Calculated properties

r²SCAN+rVV10 run on triclinic C₂₀H₂₀N₂O₆ in P1̄ finished: nitrogen 2p occupation number per atom = 3.6, DOS-weighted average of E − E_VBM over occupied N 2p states = -5.14 eV